revPBE gives Rb2BiAsO6 (space group Fm-3m) a unit-cell volume (Z = 4) of 613.7 Å³. HSE predicts that the Ni-Ag-Pb compound NiAgPb4 (space group P4/mmm) has a unit-cell volume (Z = 1) of 155.3 Å³. PBE+D3(BJ) predicts that AgFNY (space group P3m1) has a unit-cell volume (4 atoms) of 66.37 Å³. r²SCAN gives the Mg-Au-Zn-Ga compound MgAuZnGa (space group R3m) a unit-cell volume (hexagonal axes) of 217.6 Å³ and a number of formula units Z of 3. MACE-MPA-0 (machine-learned potential) predicts that silicon-II has a unit-cell volume (4 atoms) of 60.71 Å³ and a volume per atom of 15.18 Å³. PET-OMAD-S (machine-learned potential) gives calcium copper oxide (CaCu2O3) (space group Pmmn) a unit-cell volume of 145.0 Å³ and a number of formula units Z of 2. r²SCAN gives potassium calcium magnesium hydride (K3CaMg2H9) (space group P-3m1) a unit-cell volume of 212.7 Å³ and a number of atoms in the cell of 15. r²SCAN predicts that Ga5N2Sb3 (space group Cm) has a unit-cell volume (Z = 2) of 411.3 Å³ and a volume per atom of 20.57 Å³. B3LYP gives tantalum niobium arsenide (TaNb3As4) (space group C2) a unit-cell volume (16 atoms) of 287.6 Å³ and a volume per atom of 17.98 Å³. PET-OMat-S (machine-learned potential) predicts that Fe2N (space group P-3m1) has a unit-cell volume (Z = 1) of 28.58 Å³ and a volume per atom of 9.528 Å³. PET-MAD-S 1.6 (machine-learned potential) predicts that K2TeI6 (space group I4/m) has a unit-cell volume of 771.5 Å³ and a number of formula units Z of 2. r²SCAN gives Ca4GeSb (space group C2/c) a unit-cell volume (Z = 4) of 756.2 Å³. MACE-MPA-0 (machine-learned potential) gives Al2FeMn2Ti2V (space group P-4m2) a unit-cell volume of 107.4 Å³, a number of formula units Z of 1 and a volume per atom of 13.42 Å³. HSE predicts that D1a Ni4W has a unit-cell volume (Z = 2) of 113.0 Å³. HSE12 gives GeO4Ti (space group Cc) a unit-cell volume (Z = 4) of 514.6 Å³. r²SCAN gives the Fe-Co-Pt-Ni compound Fe5Co2Pt2Ni (space group P4mm) a unit-cell volume (Z = 1) of 124.8 Å³.